Computed values

HSE06 hybrid DFT run on Cu2Ni [I4/mmm, no. 139], under uniaxial strain of -2.4% in the [110] direction finished: DOS near EF (about ±0.2 eV) = 0.359 states/eV per atom, mean carrier speed at the Fermi energy = 8.374 10⁵ m/s, ΔE vs. the undeformed cell = 1.590 meV/atom, uniaxial stress (+ tensile, − compressive) = -1.797 GPa
r2SCAN meta-GGA run on CaF6Ga [Fm-3m, no. 225] finished: average net Bader charge per Ca atom = 1.72 e, average net Bader charge per Ga atom = 2.23 e, average net Bader charge per F atom = -0.66 e
r2SCAN+rVV10 run on Fm-3m ZrN(100) on F-43m DyNiSb(100) finished: shortest interfacial contact distance = 1.91 Å, interface dipole barrier = -1.26 eV
r2SCAN meta-GGA run on Cu2HfS4Zn [I-42m, no. 121] (remark: signs depend on the cell's orientation) finished: SHG coefficient d14 = 21.3 pm/V
r2SCAN+rVV10 run on Pb3SnTe4 [P4/mmm, no. 123] finished: 6s-projected electron count per Pb site in the occupied bands = 1.9, mean energy of the filled lead 6s states measured from the valence band edge = -8.07 eV, 6p-projected electron count per Pb site in the occupied bands = 1.8, 5s-projected electron count per Sn site in the occupied bands = 1.9, mean energy of the filled tin 5s states measured from the valence band edge = -6.32 eV, 5p-projected electron count per Sn site in the occupied bands = 1.9
r2SCAN meta-GGA run on LaScHfPt2 [I-4m2] finished: calculated energy gap including spin-orbit interaction = 0.00 eV
DFT (PBEsol) run on NbRu3 [R-3m] finished: atomic volume = 14.3 Å3/atom
r2SCAN+SOC run on TlHCO2 (thallium formate) [Pnna, no. 52], hole-type charge carriers finished: Seebeck coefficient at 600 K and a carrier concentration of 1e+18 cm⁻³ = 664 μV/K, Seebeck coefficient at 600 K and a carrier concentration of 1e+19 cm⁻³ = 466 μV/K, Seebeck coefficient at 600 K and a carrier concentration of 1e+20 cm⁻³ = 270 μV/K, Seebeck coefficient at 600 K and a carrier concentration of 1e+21 cm⁻³ = 96 μV/K
r2SCAN meta-GGA run on Al3As2InSb2 [Cm, no. 8] finished: atomic volume = 27.4 Å3/atom
B3LYP run on TmFeO3 [Pnma] finished: ΔEf = -2.88 eV per atom
r2SCAN meta-GGA run on Pt2Si3 [P63/mmc, no. 194], (10-10) surface plane finished: surface energy γ = 1.13 J m⁻²
r2SCAN shifted to the HSE06 gap run on As2N2Th3 [C2/m, no. 12] finished: calculated E_onset − Eg = 0.42 eV, threshold energy for direct absorption of 10 per micrometer = 1.62 eV, direct contribution to the absorption coefficient at 589 nm = 21 per μm, ideal PCE at 0.5 μm absorber thickness (direct transitions only) = 20.3 %
r2SCAN meta-GGA run on NiPTi [P21/m, no. 11] finished: 3d-projected electron count per Ti site in the occupied bands = 3.1, Ti 3d-band center vs. EF (occupied states) = -2.60 eV, 3d-projected electron count per Ni site in the occupied bands = 8.8, Ni 3d-band center vs. EF (occupied states) = -2.84 eV, 3p-projected electron count per P site in the occupied bands = 3.9, P 3p-band center vs. EF (occupied states) = -5.37 eV
DFT (PBEsol) run on Hg2PbS4Zn [I-42m, no. 121] (remark: without LO-TO splitting) finished: ω_max(Γ) = 296 cm^-1
r2SCAN meta-GGA run on KNbS3 [R-3, no. 148] finished: lowest optical phonon frequency at Γ (imaginary shown as negative) = 75.66 cm^-1, mean clamped-ion dielectric constant = 6.771, direction-averaged n(0) = 2.602
DFT (PBEsol) run on cubic CaVO3 [Pm-3m] finished: DOS near EF (about ±0.2 eV) = 0.303 states/eV per atom, spin polarization around the Fermi energy = 9.42 %, largest local magnetic moment (spin contribution) = 0.244 Bohr magnetons